Simulation summary

Q: What does r²SCAN+U give for SrFeTeO6 (C2)?
A: The E_form is -1.83 eV atom⁻¹.

Task: estimate the DFT-r2SCAN result for ZrTiGeSi3 (C2) (+2.4% [001] uniaxial strain).
Answer: D(E) averaged from about 0.2 eV below to about 0.2 eV above EF 0.346 states/eV per atom, E(ε) − E(0) 7.656 meV/atom and σ_uniaxial (tensile > 0) 6.463 GPa

Task: estimate the DFT-r2SCAN result for Mn4ZnSnC2 (P-6m2).
Answer: g(EF) 0.35 per eV per atom

Q: What does vdW-DF2 give for a neutral P_Cr center in CrPd5P (P4/mmm) (28 atoms/cell)?
A: The D(E) averaged from about 0.4 eV below to about 0.4 eV above EF is 0.679 states/eV per atom, the spin polarisation of the electronic states near the Fermi level is 54.79 %, the total magnetic moment per cell is 11.4 μ_B and the highest spin moment of any atom is 3.448 μ_B.

Task: estimate the DFT-r2SCAN result for FeCo2Ir (P4/mmm).
Answer: mean Bader charge on iron atoms 0.57 e, mean Bader charge on cobalt atoms 0.21 e and mean Bader charge on iridium atoms -0.99 e

Task: estimate the DFT-r2SCAN result for Cs3Al2F9 (P63/mmc) (evaluated at temperature T = 300 K).
Answer: κph 0.89 W/mK, lattice thermal conductivity κ_pure of isotopically pure material 0.89 W/mK, lattice contribution to the thermal conductivity with 100 nm grains 0.78 W/mK, lattice thermal diffusivity 0.45 mm²/s, isochoric heat capacity Cv 1.97 MJ/(m³ K) and Cv-weighted anharmonic phonon linewidth as % of frequency 6.1

Q: What does r²SCAN+rVV10 give for SiC(111)B [F-43m] with a cubic GaN(111)A overlayer, fit 3?
A: The reversible work per unit area to separate the interface into two free surfaces is 7.27 J m-2 and the smallest atom-to-atom distance between the two slabs is 1.88 Å.

Task: estimate the DFT-r2SCAN result for Ca2Ni3ZnSi4 (P-4m2).
Answer: mean Bader charge on calcium atoms 1.37 e, mean Bader charge on nickel atoms -0.75 e, mean Bader charge on zinc atoms -0.01 e and mean Bader charge on silicon atoms -0.12 e

Task: estimate the MS-PBEl result for cristobalite-type AlPO4 (I-4) (-1% biaxial strain in the (001) plane).
Answer: E(ε) − E(0) 0.734 meV/atom and mean in-plane stress σ∥ (positive = tensile) -0.387 GPa

Q: What does DFT-PBEsol give for Cd5OTe4 (I-4m2) (2 GPa)?
A: The cell volume per atom is 28.2 Å3/atom.

Task: estimate the r²SCAN+U shifted to the HSE06 gap result for Ba4Mn3AmO12 (R-3m).
Answer: static index of refraction (electronic only) 2.23, high-frequency dielectric constant ε∞ 4.95, real refractive index (589 nm) 2.33, long-wavelength Δn 0.148, Δn at 589 nm 0.210 and Abbe number Vd 15

Task: estimate the r²SCAN+rVV10 result for CdPuO2(TeO3)2 (C2/m).
Answer: magnetization 0.13 T

Q: What does r²SCAN+rVV10 shifted to the HSE06 gap give for CsBiZnTe3 (Cmcm)?
A: The E_onset (direct absorption, α = 10/μm) is 1.73 eV and the theoretical maximum power conversion efficiency of a 0.5 μm thick solar cell from direct absorption is 23.2 %.

Q: What does DFT-r2SCAN give for Co4Rh5 (I4/mmm)?
A: The mean Co Bader volume is 10.8 Å^3 and the mean Rh Bader volume is 14.5 Å^3.

Task: estimate the DFT-r2SCAN result for NaCuO (I4/mmm).
Answer: formation energy relative to the convex hull 0.0 meV/atom, energy of cohesion 3.71 eV atom⁻¹ and mass per unit volume 3.82 g/cm³

Task: estimate the BLYP+U result for HfTiN2O (I4mm) ((110) plane strained biaxially by -1.6%) (remark: without LO-TO splitting).
Answer: highest-frequency Γ mode without LO–TO splitting 803 cm-1

Q: What does r²SCAN+U give for KFeF3 (Cmmm)?
A: The E_form is -2.78 eV atom⁻¹.

Task: estimate the DFT-r2SCAN result for In2GeS4 (Pnma).
Answer: principal EFG component Vzz at the Ge site -6.80 ×10²¹ V/m², electric field gradient asymmetry η at the germanium nucleus 0.48, Ge NQCC (absolute value) 32.2 MHz and maximum germanium nuclear quadrupole resonance (NQR) frequency 5.27 MHz

Task: estimate the r²SCAN+rVV10 result for amorphous Ge–As–Te (34 at.% Ge, 26 at.% As and 40 at.% Te) (remark: a learned potential made the glass).
Answer: isochoric specific heat capacity from harmonic phonons at 500 K 0.258 kJ/(kg K) and isochoric specific heat capacity from harmonic phonons at 600 K 0.259 kJ/(kg K)

Q: What does DFT-r2SCAN give for Zr9In2Sn (P4/mmm)?
A: The 400–700 nm absorption cross section per volume of a sphere in water in the small-particle limit is 16 μm²/μm³ and the 700–1350 nm absorption cross section per volume of a sphere in water in the small-particle limit is 4.6 μm²/μm³.

Task: estimate the r²SCAN with HSE06 band edges result for H vacancy in NaYRuH6 (F-43m).
Answer: ZPL of the conduction-band-to-defect transition (initial charge state +1) 2.08 eV, Franck-Condon shift dFC for capture of an electron by a center of charge +1 0.58 eV, average phonon energy ⟨ħω⟩ for electron trapping at a defect of charge +1 104 meV, classical NMP barrier (e⁻ capture, initial charge state +1) 0.99 eV, emission peak energy for radiative electron capture in charge state +1 1.51 eV and emission bandwidth at room temperature for electron capture by a center of charge +1 0.59 eV

Q: What does DFT-r2SCAN give for the (001) surface of La4PdAu3 (Pmm2) (ending in La over Au and Pd and, on the other side, ending in La over Au and Au)?
A: The average surface energy of the two slab faces is 0.75 J m-2 and the directionally averaged mean tensile surface stress f is 0.9 N/m.

Q: What does PET-OMAD-S (machine-learned potential) give for YRuIr (Imma) (+3% biaxial strain in (001), no Poisson relaxation) (remark: without LO-TO splitting)?
A: The highest-frequency Γ mode without LO–TO splitting is 203 cm-1.

Q: What does DFT-r2SCAN give for Ba3Np2O7 (I4/mmm)?
A: The shear modulus μ is 49 GPa and the Young's modulus is 128 GPa.

Q: What does r²SCAN+rVV10 give for a sheet of MnC2O6 (R-3) (1 layer)?
A: The cleaving energy is 0.28 J m-2.

Task: estimate the DFT-r2SCAN result for RhCu2Au (P4/mmm).
Answer: slope of ln(magnetic moment) vs. ln(volume) 3.60 and modulus of hydrostatic compression 179 GPa

Q: What does WC give for Nb2Pd (I4/mcm)?
A: The computed band-gap energy is 0.00 eV.

Task: estimate the DFT-r2SCAN result for Pt2Ga (P63/mmc).
Answer: g(EF) 0.23 per eV per atom

Task: estimate the r²SCAN+rVV10 result for KTlPuBr6 (P-31c).
Answer: effective density of states in the valence band at room temperature 2.3e+19 cm^-3, spacing between the uppermost valence band and the next one of like spin 0.07 eV and ΔE to VB top of opposite spin 0.02 eV

Q: What does WC give for a neutral Br_i center in Cs2SnHgBr6 (R-3) (30-atom supercell, referenced to the pure elements) (remark: doubtful: it includes the strain energy of another functional's geometry)?
A: The defect formation energy is 0.06 eV.

Task: estimate the DFT-PBEsol result for Li3SO4F (P-43m) (remark: without LO-TO splitting).
Answer: highest-frequency Γ mode without LO–TO splitting 1088 cm-1

Task: estimate the r²SCAN+rVV10 result for silicon diselenide (SiSe2) (P21/c) (evaluated at temperature T = 300 K).
Answer: lattice contribution to the thermal conductivity along a within one grain of size 100 nm 0.51 W/mK, b-axis κph within one 100 nm crystallite 1.1 W/mK and κL along c in a single 100 nm grain 1.3 W/mK